DFT results

KNaBa2Br6 (R3) by HSE06 => unit cell volume (hexagonal axes) 1209 Å³, number of atoms in the cell 30
K2BaTa2O7 (I4/mmm) by r2SCAN => volume of the conventional unit cell (Z = 2) 353.5 Å³
orthorhombic LaIrIn2 (Cmcm, no. 63) by r2SCAN => unit cell volume 373.8 Å³, number of atoms in the cell 16, volume per atom 23.36 Å³
rhombohedral ScMoO3 (R-3, no. 148) by r²SCAN+U => volume of the unit cell (hexagonal axes) 357.3 Å³, number of formula units Z 6, volume per atom 11.91 Å³
Cd2Sn2ZnSe5 (R3m) by PBEsol => unit cell volume (hexagonal axes, 30 atoms) 690.2 Å³, volume per atom 23.01 Å³
monoclinic In2GaN3 (Cm, no. 8) by GFN1-xTB (tight binding) => conventional cell volume (Z = 4) 376.3 Å³
tetragonal HgZnTe2 (P-4m2, no. 115) by PBE => unit-cell volume (4 atoms) 132.1 Å³
hexagonal RhZn15 (P-6m2, no. 187) by r2SCAN => unit cell volume 222.1 Å³, number of atoms in the cell 16
La3Au (P4/mmm) by PBEsol => unit cell volume (4 atoms) 118.0 Å³
orthorhombic Ba2YInSe5 (Cmc21, no. 36) by PBE => volume of the conventional unit cell 1109 Å³, number of formula units Z 4
monoclinic Cu3SbTe4 (C2/m, no. 12) by r2SCAN => cell volume V (Z = 2) 383.0 Å³, volume per atom 23.94 Å³
rhombohedral RuIrSi4 (R-3m, no. 166) by PBE => conventional cell volume (hexagonal axes) 277.8 Å³, number of formula units Z 3